r2SCAN+U+rVV10 predicts that Cl6 Co1 K1 V1 in C2, monoclinic has a magnetic moment per atom of 0.11 μ_B/atom.